With r²SCAN, we obtain for ZnGePAs (Cc) a volume of the conventional unit cell of 338.5 Å³ and a number of atoms in the cell of 16.